trigonal Mg₂CdO₃ (P-3m1), Cd vacancy (V_Cd); r2SCAN with HSE06 band edges; ε(-/2-) − Ev 1.27 eV; Ec − ε(-/2-) 2.37 eV
La3AlO6 (Cmc21), N on O's site, site 4a at 0 0.45 0.69; r2SCAN with HSE06 band edges (remark: further charges may be stable); ε(3+/2+) − Ev 1.26 eV; Ec − ε(3+/2+) 4.53 eV; ε(2+/0) − Ev 1.57 eV; Ec − ε(2+/0) 4.22 eV; ε(0/-) − Ev 2.43 eV; Ec − ε(0/-) 3.37 eV
monoclinic Bi₃SbTe₆ (P2₁/m), Te vacancy (V_Te), site 2e at 0.75 0.25 0.22; HSE (remark: further charges may be stable); ε(2+/0) − Ev 0.72 eV; Ec − ε(2+/0) 0.23 eV
orthorhombic Si₂(CN₂)N₂ (Aea2), substitutional Al on the Si site (Al_Si); r2SCAN with HSE06 band edges (remark: further charges may be stable); ε(0/-) − Ev 1.35 eV; Ec − ε(0/-) 4.42 eV
rhombohedral ordered MgBr₀.₅Cl₁.₅ (R-3m), Cl vacancy (V_Cl); HSE (remark: further charges may be stable); ε(+/0) − Ev 4.57 eV; Ec − ε(+/0) 1.95 eV; ε(0/-) − Ev 4.94 eV; Ec − ε(0/-) 1.58 eV
monoclinic Cu₂ZnIn₂S₅ (Cm), substitutional F on the S site (F_S), site 2a at 0.5 0 0.77; r2SCAN with HSE06 band edges; ε(+/0) − Ev 1.14 eV; Ec − ε(+/0) 0.02 eV
monoclinic Ge₂SiO₆ (C2/c), substitutional Sb on the Ge site (Sb_Ge); DD-RSH-CAM; ε(+/0) − Ev 5.78 eV; Ec − ε(+/0) 3.25 eV; ε(0/-) − Ev 5.86 eV; Ec − ε(0/-) 3.17 eV
rhombohedral ordered Cd₀.₈Zn₀.₂S (R3m), substitutional In on the Cd site (In_Cd), site 3a at 0 0 0.4; DD-RSH-CAM; ε(+/0) − Ev 2.75 eV; Ec − ε(+/0) 0.03 eV
CaAl2Si2-type BaCd₂As₂, H interstitial defect (Hᵢ); DD-RSH-CAM; ε(+/-) − Ev 0.65 eV; Ec − ε(+/-) 0.38 eV
hexagonal zinc telluride (P6₃mc), substitutional In on the Zn site (In_Zn); HSE; ε(+/-) − Ev 1.81 eV; Ec − ε(+/-) 0.53 eV
Sn(SO3)2 (P21/c), O vacancy, site 4e at 0.27 0.16 0.21; DD-RSH-CAM; ε(-/2-) − Ev 4.87 eV; Ec − ε(-/2-) 1.59 eV
HgCd7Te8 (F-43m), Cd vacancy, site 24g at 0.0 0.25 0.25; r2SCAN+rVV10 with HSE06 band edges; ε(0/2-) − Ev 0.44 eV; Ec − ε(0/2-) 0.84 eV
CaTiTeO6 (P312), N on O's site; HSE; ε(+/0) − Ev 1.37 eV; Ec − ε(+/0) 2.93 eV; ε(0/-) − Ev 2.55 eV; Ec − ε(0/-) 1.74 eV
Ga3AlP4 (P-43m), C on P's site; r2SCAN with HSE06 band edges; ε(0/-) − Ev 0.08 eV; Ec − ε(0/-) 2.22 eV
4H-silicon carbide, complex of a Si antisite on the C site and substitutional Mg on the Si site (Si_C–Mg_Si); HSE (remark: Mg_Si–Si_C(+4) may not be converged); ε(4+/3+) − Ev 0.68 eV; Ec − ε(4+/3+) 2.46 eV
ordered Hf₀.₅Zr₀.₅O₂ (P2₁), Hf interstitial (Hfᵢ); HSE (remark: further charges may be stable); ε(4+/3+) − Ev 3.53 eV; Ec − ε(4+/3+) 2.20 eV; ε(3+/2+) − Ev 4.09 eV; Ec − ε(3+/2+) 1.65 eV; ε(2+/+) − Ev 4.23 eV; Ec − ε(2+/+) 1.51 eV
tetragonal ordered CuIn₀.₅Al₀.₅Te₂ (I-4), In antisite on the Cu site (In_Cu), site 2c at 0 0.5 0.25; HSE (remark: further charges may be stable); ε(2+/0) − Ev 0.89 eV; Ec − ε(2+/0) 0.66 eV
trigonal BaSi₄O₉ (P321), substitutional Cl on the O site (Cl_O), site 6g at 0.11 0.79 0.33; DD-RSH-CAM (remark: further charges may be stable); ε(+/-) − Ev 7.02 eV; Ec − ε(+/-) 1.68 eV
orthorhombic MgScGaO₄ (Imma), substitutional Pr on the Sc site (Pr_Sc); r2SCAN with HSE06 band edges (remark: 4f levels left out); ε(+/0) − Ev 0.76 eV; Ec − ε(+/0) 4.02 eV
LaYTe3 (Cmcm), N on Te's site, site 4c at 0 0.91 0.25; r2SCAN+rVV10 with HSE06 band edges; ε(0/-) − Ev 0.02 eV; Ec − ε(0/-) 0.55 eV
orthorhombic zinc selenite (ZnSeO₃) (Pnma), substitutional F on the O site (F_O), site 8d at 0.19 0.08 0.37; r2SCAN with HSE06 band edges; ε(+/0) − Ev 2.54 eV; Ec − ε(+/0) 2.64 eV; ε(0/-) − Ev 3.29 eV; Ec − ε(0/-) 1.88 eV
triclinic CaGe₂O₅, substitutional Li on the Ca site (Li_Ca); r2SCAN with HSE06 band edges (remark: further charges may be stable); ε(0/-) − Ev 1.41 eV; Ec − ε(0/-) 3.21 eV
Ag2BeSiSe4 (I-4), Si on Be's site; HSE; ε(2+/0) − Ev 1.33 eV; Ec − ε(2+/0) 1.11 eV
cubic Ba₂InSbO₆ (Fm-3m), substitutional Sn on the In site (Sn_In); DD-RSH-CAM; ε(+/0) − Ev 3.87 eV; Ec − ε(+/0) 0.00 eV